We ran GAM on Ba2CaNBi (space group P4/mmm) and found that its volume of the conventional unit cell is 165.2 Å³ and its number of atoms in the cell is 5.

We ran DFT-HSE06 on Ti2Fe2Rh2AlGa (space group P-4m2) and found that its volume of the conventional unit cell is 103.4 Å³ and its number of formula units Z is 1.

We ran PET-OMat-S (machine-learned potential) on ZrTa5NiGe2 (space group Amm2) and found that its volume of the conventional unit cell is 309.3 Å³ and its number of formula units Z is 2.

When MgZn2Te3 (space group Imm2) is calculated with r²SCAN+rVV10, the volume of the conventional unit cell is 357.8 Å³, the number of atoms in the cell is 12 and the volume per atom is 29.82 Å³.

We ran MACE-MPA-0 (machine-learned potential) on GeSi5C5Sn (space group Cm) and found that its volume of the conventional unit cell is 313.5 Å³, its number of atoms in the cell is 24 and its volume per atom is 13.06 Å³.

We ran HISS on Rh2CuAl (space group P4/mmm) and found that its volume of the conventional unit cell (Z = 1) is 51.16 Å³.

When CaY2O2 (space group I4/mmm) is calculated with DFT-PBEsol, the volume of the conventional unit cell is 254.4 Å³ and the number of formula units Z is 2.

We ran DFT-PBE on Li5AlS4 (space group I-42m) and found that its volume of the conventional unit cell (20 atoms) is 348.4 Å³ and its volume per atom is 17.42 Å³.

We ran MS2 on ordered Rb2S0.5Se0.5 (space group P4/mmm) and found that its volume of the conventional unit cell (6 atoms) is 247.4 Å³ and its volume per atom is 41.24 Å³.

When SrHOBr (space group P3m1) is calculated with DFT-PBEsol, the volume of the conventional unit cell is 75.69 Å³, the number of formula units Z is 1 and the volume per atom is 18.92 Å³.

We ran SevenNet-0 (machine-learned potential) on tin(IV) oxide (space group P6_322) and found that its volume of the conventional unit cell is 295.3 Å³, its number of formula units Z is 4 and its volume per atom is 24.61 Å³.

We ran DFT-r2SCAN on BaSrCuGe (space group R3m) and found that its volume of the conventional unit cell (hexagonal axes) is 426.9 Å³, its number of formula units Z is 3 and its volume per atom is 35.58 Å³.